Calculated properties

- hematite (Fe2O3): UppASD on a fit to orders in HSE06 Néel temperature that the spin dynamics takes 1069 K, frequency of the highest magnons at 300 K 23.8 THz, width of the highest magnons' line at 300 K 1.2 THz